DFT results

## InGa2AlAs4 (Pmm2), +1.6% biaxial strain in the (100) plane
HSE06 results
distance from indium to the furthest atom in its first coordination sphere: 2.635 angstrom
lattice strain perpendicular to the (100) planes: -0.849 %